Task: estimate the r²SCAN-L result for Co3NiCu2 in P4mm.
Answer: electronic DOS in a window of about ±0.2 eV centered on the Fermi energy 0.881 states/eV per atom, near-EF spin polarization -65.28 % and largest on-site spin moment 1.750 μ_B

Task: estimate the LDA result for ZrAlGa2 in P4/mmm.
Answer: electronic DOS in a window of about ±0.2 eV centered on the Fermi energy 0.460 states/eV per atom and average band velocity magnitude at EF 7.017 10⁵ m/s

Task: estimate the r²SCAN shifted to the HSE06 gap result for Pb2CuUS5 in Cmc21.
Answer: calculated absorption edge offset above Eg 0.26 eV, energy at which direct absorption first reaches 10 per micrometre 2.39 eV, direct-transition absorption coefficient α(589 nm) 6.7 per μm and η_max of an ideal 0.5 μm thick solar cell (direct transitions only) 26.2 %

Task: estimate the HSE06 result for Tl2BiAsTe4 in P2/m.
Answer: calculated largest gap near EF 0.407 eV and calculated occupied-unoccupied gap 0.407 eV

Q: What does HSE06 give for HfZr3S6Se2 in P3m1?
A: The calculated band-gap energy is 0.83 eV.

Q: What does r²SCAN+U + SOC give for free carriers (electrons) in Sr2CoTaO6 in Fm-3m?
A: The Seebeck coefficient at 900 K and a carrier concentration of 1e+18 cm⁻³ is -774 uV/K, the Seebeck coefficient at 900 K and a carrier concentration of 1e+19 cm⁻³ is -576 uV/K, the Seebeck coefficient at 900 K and a carrier concentration of 1e+20 cm⁻³ is -378 uV/K and the Seebeck coefficient at 900 K and a carrier concentration of 1e+21 cm⁻³ is -185 uV/K.

Task: estimate the PBEsol result for substitutional In on the Ge site (InGe) in Cr3GeC in Cmcm (1 of 6 replaced).
Answer: lattice parameter along the a axis 2.847 Å, b 10.12 Å, c-axis length 7.677 Å, average distance from the dopant site to its 8 nearest neighbors 2.666 Å and relative variation of the volume per atom 1.735 %

Q: What does r²SCAN with HSE06 band edges give for N on O's site in ZrOS in P213?
A: The (0/−1) CTL above the VBM is 0.80 eV and the (0/−1) CTL below the CBM is 2.74 eV.

Q: What does r²SCAN with HSE06 band edges give for an Al vacancy (Vac_Al) in AlVO4 in P-1 (crystallographic site 2i, (x, y, z) = (0.46, 0.38, 0.71)) (remark: further charges may be stable)?
A: The unpaired electron number in the q = +2 state is 1, the unpaired electron number in the q = +1 state is 2, the unpaired electron number in the q = 0 state is 1, the unpaired electron number in the q = -1 state is 0.00, the unpaired electron number in the q = -2 state is 1 and the unpaired electron number in the q = -3 state is 0.00.

Q: What does r2SCAN give for EuHg (111) in Pm-3m (a half layer of Hg termination above Eu)?
A: The half the trace of the surface stress tensor (tensile positive) is 0.6 N/m.

Task: estimate the r2SCAN result for Sc2CoAl3 in P63/mmc.
Answer: elastic stiffness C11 214 GPa, elastic stiffness C12 53.6 GPa, elastic stiffness C13 53.8 GPa, elastic stiffness C33 227 GPa and elastic stiffness C44 96.9 GPa

Q: What does r2SCAN give for Li4Ba2SrAs4 in Immm?
A: The ∂Eg/∂p is -14.3 meV/GPa, the calculated V(dE_g/dV) is 0.59 eV, the calculated direct-gap volume deformation potential aV is 0.38 eV and the bulk modulus under hydrostatic loading is 41.1 GPa.

Q: What does HSE06 give for Ba2Ru3O10 in C2/m?
A: The calculated band-gap energy is 0.39 eV.

Q: What does r2SCAN give for La2Fe2C2N in C2/m?
A: The cell volume per atom is 14.3 Å³ per atom.

Q: What does rev-vdW-DF2 give for Zr5Hg in P4/mmm?
A: The E_form is -0.09 eV per atom.

Q: What does r2SCAN give for Sc6CoIn2 in P-62m?
A: The plasma frequency is 2.64 eV, the vF,rms is 3.33 ×10⁵ m/s, the bulk resistivity × electron mean free path is 26.6 ×10⁻¹⁶ Ω m², the lowest Drude plasma frequency is 1.58 eV, the max. plasma freq. is 3.99 eV and the ρλ along the most favorable axis is 12.9 ×10⁻¹⁶ Ω m².

Q: What does r²SCAN+rVV10 give for LaBiTe in Pnma?
A: The mh* along b is 0.31 m_0, the hole eff. mass (a direction) is 0.36 m_0 and the mh* along c is 0.75 m_0.

Task: estimate the r2SCAN result for V4SbS8 in F-43m.
Answer: E_form -0.95 eV per atom

Task: estimate the HSE06 result for a disordered solid solution of B0.923Al0.077As in F-43m.
Answer: calculated band gap including spin-orbit coupling 1.70 eV

Q: What does r2SCAN give for SrAg3Ga9 in C2/m?
A: The density of electronic states at εF is 0.31 per eV per atom.

Task: estimate the r²SCAN, from the optical spectrum result for Rb2PtSb in Cmcm.
Answer: Drude plasma frequency 1.89 eV

Task: estimate the r2SCAN result for CaNiRuGa2 in I-4m2.
Answer: resistivity × MFP, worst axis 128 ×10⁻¹⁶ Ω m²

Q: What does WC give for La3Sb2Te in P-3m1 (on the lattice of Y3Sb2Te)?
A: The calculated band-gap energy is 0.00 eV.

Task: estimate the PET-OMAD-S (machine-learned potential) result for In3Ga2P5 in I-4m2.
Answer: E_form -0.26 eV per atom

Task: estimate the r2SCAN result for the 155Gd Mössbauer effect in GdMnB4 in Pbam.
Answer: δ(Gd) relative to the SmPd3 source 0.48 mm/s, Gd quadrupole coupling constant -1.74 mm/s, zz component of the Gd electric-field-gradient tensor in its principal axis system -3.95 ×10²¹ V/m² and asymmetry parameter η of the Gd EFG tensor 0.51

Q: What does r2SCAN give for LiPuO2(PO4) in P-1?
A: The E_above_hull is 0.0 meV atom⁻¹, the cohesive energy is 5.43 eV per atom, the D_calc is 5.28 g/cm3 and the heat of formation with spin-orbit effects included is -2.655 eV per atom.

Q: What does HSE06 give for Ti4VSe8 in C2/m?
A: The calculated min. direct gap is 0.20 eV.

Q: What does r2SCAN give for Ca2MgPtO6 in P21/c (T/K = 600)?
A: The phonon thermal conductivity is 2.7 W m-1 K-1, the lattice contribution to thermal conductivity in the isotopically pure limit is 2.7 W m-1 K-1, the lattice thermal conductivity κL for 100 nm grains is 2.3 W m-1 K-1, the thermal diffusivity α (lattice only) is 0.81 mm²/s, the ρc_v is 3.36 MJ/(m³ K) and the anharmonic linewidth/frequency (heat-capacity-weighted, %) is 4.5.

Q: What does r2SCAN give for Li2NiPdCd2In2 in P-4m2?
A: The resistivity × MFP, worst axis is 11.4 ×10⁻¹⁶ Ω m².

Task: estimate the r²SCAN+U result for Cs2MnV2O6Br2 in Cmm2.
Answer: Neel temperature 32 K, mean-field critical temperature 80 K, asymptotic Curie temperature -84 K, energy span of the magnon dispersion 8.3 meV and fastest spin-wave speed 5.4 km/s

Q: What does r2SCAN give for Al(SO4)(OH) in C2/c?
A: The ∂Eg/∂p is 67.3 meV/GPa, the calculated V(dE_g/dV) is -5.61 eV, the calculated direct-gap volume deformation potential aV is -5.32 eV and the bulk modulus under hydrostatic loading is 83.3 GPa.

Q: What does r²SCAN+rVV10 give for C4H20N18O2 in P-1?
A: The avg. Bader vol. (C) is 5.4 Å^3, the avg. Bader vol. (H) is 2.9 Å^3, the avg. Bader vol. (O) is 19.0 Å^3 and the avg. Bader vol. (N) is 13.5 Å^3.